Calculated properties

Cr3Re2 (I4/mmm)
functional: DFT-PBE
cell volume V: 129.7 Å³
number of atoms in the cell: 10

Al7 As1 Sb6 (I4̄m2, tetragonal)
functional: hybrid DFT (HSE06)
cell volume V (28 atoms): 794.4 Å³